DFT results

GaAs, (001) plane strained biaxially by +3% by PBEsol -> isotropic aggregate VS 2.818 km/s, θD from elastic constants 324.5 K [lab value: unstrained GaAs (F-43m): transverse speed of sound = 3.35 km/s (300 K), Debye temperature = 360 K (300 K)]
rhombohedral ZrAs2O6 (#148) by r2SCAN -> magnetization M 0.00 μ_B/atom